Calculated properties

Crystal, Space group, Case, Theory, Remark, Result
Ba2 O1 Te1, P4/nmm, hole transport, HSE06 + spin-orbit coupling, -, absolute Seebeck coefficient S(T = 300 K) at doping level N = 1e+18 cm⁻³ 548 uV/K; absolute Seebeck coefficient S(T = 300 K) at doping level N = 1e+19 cm⁻³ 352 uV/K; absolute Seebeck coefficient S(T = 300 K) at doping level N = 1e+20 cm⁻³ 172 uV/K; absolute Seebeck coefficient S(T = 300 K) at doping level N = 1e+21 cm⁻³ 52 uV/K
Al2 Ge1 O4, Ama2, conduction electrons, HSE06 + spin-orbit coupling, -, absolute Seebeck coefficient S(T = 300 K) at doping level N = 1e+18 cm⁻³ -504 uV/K; absolute Seebeck coefficient S(T = 300 K) at doping level N = 1e+19 cm⁻³ -310 uV/K; absolute Seebeck coefficient S(T = 300 K) at doping level N = 1e+20 cm⁻³ -155 uV/K; absolute Seebeck coefficient S(T = 300 K) at doping level N = 1e+21 cm⁻³ -70 uV/K
Ag2 Ga2 Ge1 O6, C2/m, hole transport, r2SCAN + spin-orbit coupling, -, absolute Seebeck coefficient S(T = 300 K) at doping level N = 1e+18 cm⁻³ 651 uV/K; absolute Seebeck coefficient S(T = 300 K) at doping level N = 1e+19 cm⁻³ 453 uV/K; absolute Seebeck coefficient S(T = 300 K) at doping level N = 1e+20 cm⁻³ 257 uV/K; absolute Seebeck coefficient S(T = 300 K) at doping level N = 1e+21 cm⁻³ 81 uV/K
Ba9 Ge4 O1, I4/m, hole transport, r2SCAN + spin-orbit coupling, "The undoped crystal's own electrons and holes change the coefficient by 10 μV/K or more up to 10¹⁸ per cm³ at 300 K, up to 10²⁰ at 600 K and up to 10²⁰ at 900 K, and the second set's often at heavier doping and lower temperature too. Those values, of which some even have their sign reversed, hang on the gap, and on giving electrons and holes the same relaxation time. r2SCAN usually makes a gap too narrow. HSE06 gives these bands a gap of 0.39 eV", absolute Seebeck coefficient S(T = 300 K) at doping level N = 1e+18 cm⁻³ 589 uV/K; absolute Seebeck coefficient S(T = 300 K) at doping level N = 1e+19 cm⁻³ 404 uV/K; absolute Seebeck coefficient S(T = 300 K) at doping level N = 1e+20 cm⁻³ 220 uV/K; absolute Seebeck coefficient S(T = 300 K) at doping level N = 1e+21 cm⁻³ 75 uV/K
4M-yttrium fluoroselenide, -, conduction electrons, r2SCAN + spin-orbit coupling, -, absolute Seebeck coefficient S(T = 300 K) at doping level N = 1e+18 cm⁻³ -595 uV/K; absolute Seebeck coefficient S(T = 300 K) at doping level N = 1e+19 cm⁻³ -398 uV/K; absolute Seebeck coefficient S(T = 300 K) at doping level N = 1e+20 cm⁻³ -209 uV/K; absolute Seebeck coefficient S(T = 300 K) at doping level N = 1e+21 cm⁻³ -55 uV/K
beta-silicon nitride, -, hole transport, HSE06 + spin-orbit coupling, -, absolute Seebeck coefficient S(T = 300 K) at doping level N = 1e+18 cm⁻³ 558 uV/K; absolute Seebeck coefficient S(T = 300 K) at doping level N = 1e+19 cm⁻³ 360 uV/K; absolute Seebeck coefficient S(T = 300 K) at doping level N = 1e+20 cm⁻³ 175 uV/K; absolute Seebeck coefficient S(T = 300 K) at doping level N = 1e+21 cm⁻³ 50 uV/K
strontium metatantalate (SrTa2O6), C2/m, conduction electrons, r2SCAN + spin-orbit coupling, -, absolute Seebeck coefficient S(T = 300 K) at doping level N = 1e+18 cm⁻³ -570 uV/K; absolute Seebeck coefficient S(T = 300 K) at doping level N = 1e+19 cm⁻³ -373 uV/K; absolute Seebeck coefficient S(T = 300 K) at doping level N = 1e+20 cm⁻³ -188 uV/K; absolute Seebeck coefficient S(T = 300 K) at doping level N = 1e+21 cm⁻³ -92 uV/K
Au1 Cs1 Se3, C2/c, conduction electrons, r2SCAN + spin-orbit coupling, -, absolute Seebeck coefficient S(T = 300 K) at doping level N = 1e+18 cm⁻³ -385 uV/K; absolute Seebeck coefficient S(T = 300 K) at doping level N = 1e+19 cm⁻³ -199 uV/K; absolute Seebeck coefficient S(T = 300 K) at doping level N = 1e+20 cm⁻³ -84 uV/K; absolute Seebeck coefficient S(T = 300 K) at doping level N = 1e+21 cm⁻³ -54 uV/K
aluminum antimonate (AlSbO4), Cmmm, conduction electrons, r2SCAN + spin-orbit coupling, -, absolute Seebeck coefficient S(T = 300 K) at doping level N = 1e+18 cm⁻³ -347 uV/K; absolute Seebeck coefficient S(T = 300 K) at doping level N = 1e+19 cm⁻³ -163 uV/K; absolute Seebeck coefficient S(T = 300 K) at doping level N = 1e+20 cm⁻³ -46 uV/K
Cd3 Hg1 Se4, P-43m, hole transport, HSE06 + spin-orbit coupling, -, absolute Seebeck coefficient S(T = 300 K) at doping level N = 1e+18 cm⁻³ 492 uV/K; absolute Seebeck coefficient S(T = 300 K) at doping level N = 1e+19 cm⁻³ 297 uV/K; absolute Seebeck coefficient S(T = 300 K) at doping level N = 1e+20 cm⁻³ 126 uV/K; absolute Seebeck coefficient S(T = 300 K) at doping level N = 1e+21 cm⁻³ 42 uV/K
Sr3Al2P4, C2/c, holes, r2SCAN + spin-orbit coupling, -, absolute Seebeck coefficient S(T = 300 K) at doping level N = 1e+18 cm⁻³ 435 uV/K; absolute Seebeck coefficient S(T = 300 K) at doping level N = 1e+19 cm⁻³ 243 uV/K; absolute Seebeck coefficient S(T = 300 K) at doping level N = 1e+20 cm⁻³ 91 uV/K; absolute Seebeck coefficient S(T = 300 K) at doping level N = 1e+21 cm⁻³ 13 uV/K
Ba4 Cu1 O12 W2 Y1, P4/mmm, conduction electrons, r2SCAN + spin-orbit coupling, "The undoped crystal's own electrons and holes change the coefficient by 10 μV/K or more up to 10¹⁹ per cm³ at 300 K, up to 10²⁰ at 600 K and up to 10²⁰ at 900 K, and the second set's often at heavier doping and lower temperature too. Those values hang on the gap, and on giving electrons and holes the same relaxation time. r2SCAN usually makes a gap too narrow. HSE06 gives these bands a gap of 1.37 eV", absolute Seebeck coefficient S(T = 300 K) at doping level N = 1e+18 cm⁻³ -95 uV/K; absolute Seebeck coefficient S(T = 300 K) at doping level N = 1e+19 cm⁻³ -167 uV/K; absolute Seebeck coefficient S(T = 300 K) at doping level N = 1e+20 cm⁻³ -130 uV/K; absolute Seebeck coefficient S(T = 300 K) at doping level N = 1e+21 cm⁻³ -16 uV/K
Cu3TaTe4, P-43m, holes, r2SCAN + spin-orbit coupling, "The undoped crystal's own electrons and holes change the coefficient by 10 μV/K or more up to 10¹⁸ per cm³ at 900 K, and the second set's often at heavier doping and lower temperature too. Those values hang on the gap, and on giving electrons and holes the same relaxation time. r2SCAN usually makes a gap too narrow. HSE06 gives these bands a gap of 1.58 eV", absolute Seebeck coefficient S(T = 300 K) at doping level N = 1e+18 cm⁻³ 454 uV/K; absolute Seebeck coefficient S(T = 300 K) at doping level N = 1e+19 cm⁻³ 261 uV/K; absolute Seebeck coefficient S(T = 300 K) at doping level N = 1e+20 cm⁻³ 104 uV/K; absolute Seebeck coefficient S(T = 300 K) at doping level N = 1e+21 cm⁻³ 47 uV/K
B20 PtAl, -, conduction electrons, r2SCAN + spin-orbit coupling, "The undoped crystal's own electrons and holes change the coefficient by 10 μV/K or more up to 10²¹ per cm³ at 300 K, up to 10²¹ at 600 K and up to 10²¹ at 900 K, and the second set's often at heavier doping and lower temperature too. Those values, of which some even have their sign reversed, hang on the overlap, and on giving electrons and holes the same relaxation time. HSE06 gives these bands no gap", absolute Seebeck coefficient S(T = 300 K) at doping level N = 1e+18 cm⁻³ 20 uV/K; absolute Seebeck coefficient S(T = 300 K) at doping level N = 1e+19 cm⁻³ 20 uV/K; absolute Seebeck coefficient S(T = 300 K) at doping level N = 1e+20 cm⁻³ 19 uV/K; absolute Seebeck coefficient S(T = 300 K) at doping level N = 1e+21 cm⁻³ 2 uV/K
S1 Se1 Si1, P21/c, hole transport, r2SCAN + spin-orbit coupling, -, absolute Seebeck coefficient S(T = 300 K) at doping level N = 1e+18 cm⁻³ 752 uV/K; absolute Seebeck coefficient S(T = 300 K) at doping level N = 1e+19 cm⁻³ 554 uV/K; absolute Seebeck coefficient S(T = 300 K) at doping level N = 1e+20 cm⁻³ 356 uV/K; absolute Seebeck coefficient S(T = 300 K) at doping level N = 1e+21 cm⁻³ 162 uV/K
BaMg5Si3, Cmcm, holes, HSE06 + spin-orbit coupling, -, absolute Seebeck coefficient S(T = 300 K) at doping level N = 1e+18 cm⁻³ 61 uV/K; absolute Seebeck coefficient S(T = 300 K) at doping level N = 1e+19 cm⁻³ 194 uV/K; absolute Seebeck coefficient S(T = 300 K) at doping level N = 1e+20 cm⁻³ 102 uV/K; absolute Seebeck coefficient S(T = 300 K) at doping level N = 1e+21 cm⁻³ 29 uV/K